First-principles data

cubic CsFeO<sub>2</sub> by PBE => unit cell volume (Z = 8) 621.1 Å³
wurtzite zinc selenide by LDA => unit cell volume 85.80 Å³, number of formula units Z 2
WMo3 [C2/m] by PBEsol => unit cell volume 247.1 Å³, number of formula units Z 4
Mn<sub>3</sub>B<sub>4</sub> [Immm, orthorhombic] by r²SCAN => unit cell volume (Z = 2) 113.8 Å³
In<sub>2</sub>B<sub>2</sub>PSb<sub>3</sub> [P-4m2, tetragonal] by r²SCAN => unit cell volume 190.3 Å³, number of atoms in the cell 8
CaLaCd<sub>2</sub> [Fm-3m, cubic] by PBEsol => unit cell volume (16 atoms) 445.0 Å³
Ni8Sn [I4/mmm] by SevenNet-l3i5 (machine-learned potential) => unit cell volume 211.4 Å³, number of atoms in the cell 18
Bi<sub>7</sub>Cu<sub>16</sub>TaO<sub>32</sub> [C2, monoclinic] by HSEsol => unit cell volume (Z = 2) 1239 Å³, volume per atom 11.06 Å³
LaAsS [Pnma, orthorhombic] by r²SCAN => unit cell volume 583.2 Å³, number of formula units Z 8
SrZr<sub>4</sub>O<sub>9</sub> [P4/n, tetragonal] by HSE06 => unit cell volume 348.0 Å³, number of atoms in the cell 28, volume per atom 12.43 Å³
Ta2VAl9 [Fmmm] by PBE => unit cell volume 750.4 Å³, number of atoms in the cell 48
Rb<sub>4</sub>SeS [P4/mmm, tetragonal] by optB88-vdW => unit cell volume (6 atoms) 246.4 Å³